Q: What does strained cells' stresses (r2SCAN) give for aluminum antimonide (AlSb) [F-43m] (temperature: 600, bands: hse06, carriers: electrons, doping: 19)?
A: The longitudinal elastic modulus (AMSET input) is 99 GPa.

Task: estimate the strained cells' stresses (r2SCAN+rVV10) result for Re2SeS3 [P-1].
Answer: longitudinal elastic modulus (AMSET input) 106 GPa